Simulation summary

According to DFT (r2SCAN), RuPd3Ir2Si3 (Cm) has a unit cell volume (36 atoms) of 507.2 Å³.
According to PET-OMat-S (machine-learned potential), Y2Ni4AlSi3 (P-4m2) has a unit cell volume of 151.6 Å³ and a number of atoms in the cell of 10.
According to MS1, InGaAsBi (I212121) has a unit cell volume of 481.9 Å³ and a number of atoms in the cell of 16.
According to r2SCAN+rVV10, NaNi2S3 (R-3m) has a unit cell volume (hexagonal axes) of 636.5 Å³, a number of formula units Z of 6 and a volume per atom of 17.68 Å³.
According to DFT (PBE), TaNbO5 (P2/m) has a unit cell volume of 197.4 Å³ and a number of atoms in the cell of 14.
At the PET-OMat-S (machine-learned potential) level, In4SiGeS10 (P1) shows a unit cell volume of 468.6 Å³ and a number of formula units Z of 1.
At the PBE+D3(BJ) level, ZnO (P6_3/mmc) shows a unit cell volume (4 atoms) of 57.10 Å³.
According to DFT (r2SCAN), La6CoNiAg2 (R-3) has a unit cell volume (hexagonal axes) of 891.9 Å³, a number of atoms in the cell of 30 and a volume per atom of 29.73 Å³.
According to r2SCAN+rVV10, bracewellite (CrO(OH)) has a unit cell volume (Z = 4) of 128.2 Å³.
At the DFT (PBEsol) level, AuCu2 (P-3m1) shows a unit cell volume of 41.06 Å³ and a number of atoms in the cell of 3.
At the DFT (r2SCAN) level, Ag6Cu3F14 (P3) shows a unit cell volume (Z = 1) of 316.9 Å³ and a volume per atom of 13.78 Å³.
According to DFT (r2SCAN), LaCuS2 (Pnma) has a unit cell volume (Z = 4) of 374.3 Å³ and a volume per atom of 23.39 Å³.
According to r2SCAN+D3(BJ), Ba4Zr3Se10 (I4/mmm) has a unit cell volume of 1008 Å³ and a number of atoms in the cell of 34.
According to DFT (PBEsol), ZrNb3Ru (R3m) has a unit cell volume (hexagonal axes, Z = 3) of 256.3 Å³.
According to r2SCAN+D3(BJ), VOCl2Br (C2/m) has a unit cell volume (Z = 4) of 426.5 Å³.
At the r2SCAN+rVV10 level, Ho4Po3S4 (C2/m) shows a unit cell volume of 607.4 Å³ and a number of atoms in the cell of 22.
According to r2SCAN+U, La4Ti2TcO12 (R-3) has a unit cell volume (hexagonal axes) of 712.5 Å³, a number of atoms in the cell of 57 and a volume per atom of 12.50 Å³.
According to r2SCAN+D4, ZnCN2 (R-3m) has a unit cell volume (hexagonal axes) of 125.8 Å³ and a number of formula units Z of 3.
At the DFT (r2SCAN) level, SrCa2Te3 (P-3m1) shows a unit cell volume of 205.0 Å³ and a number of atoms in the cell of 6.
At the DFT (PBE) level, Cs6InAs3 (P2_1/m) shows a unit cell volume (Z = 2) of 854.2 Å³.
At the DFT (PBEsol) level, Rb2TeO3 (P321) shows a unit cell volume of 271.6 Å³ and a number of atoms in the cell of 12.
According to DFT (r2SCAN), Hf6Ti7B16 (Imm2) has a unit cell volume (58 atoms) of 631.0 Å³.
According to hybrid DFT (HSE06), AlSbO2 (C2/m) has a unit cell volume of 101.9 Å³ and a number of atoms in the cell of 8.
According to PET-OMAD-S (machine-learned potential), K2AgRhH6 (P-3m1) has a unit cell volume (Z = 1) of 146.0 Å³.
According to PET-OMat-S (machine-learned potential), Sn3Si5 (P-43m) has a unit cell volume of 206.4 Å³, a number of formula units Z of 1 and a volume per atom of 25.80 Å³.
At the DFT (r2SCAN) level, Heusler LiAg2Sn (Fm-3m) shows a unit cell volume (16 atoms) of 289.9 Å³.
According to rev-vdW-DF2, ZrHfSe2Te2 (P2/m) has a unit cell volume (6 atoms) of 169.8 Å³ and a volume per atom of 28.29 Å³.
According to DFT (PBEsol), Ni3Pd3AgBi (Amm2) has a unit cell volume (16 atoms) of 229.8 Å³.
At the DFT (r2SCAN) level, KBi2CuS4 (Cmc2_1) shows a unit cell volume (Z = 4) of 796.8 Å³ and a volume per atom of 24.90 Å³.
According to PET-OMAD-S+D3(BJ) (machine-learned potential), InTe (P6_3/mmc) has a unit cell volume (8 atoms) of 263.2 Å³ and a volume per atom of 32.90 Å³.
At the r2SCANh level, B33 HfPt (Cmcm) shows a unit cell volume (8 atoms) of 148.5 Å³ and a volume per atom of 18.56 Å³.
At the SevenNet-l3i5 (machine-learned potential) level, Cs2BaF4 (I4/mmm) shows a unit cell volume (Z = 2) of 404.0 Å³ and a volume per atom of 28.86 Å³.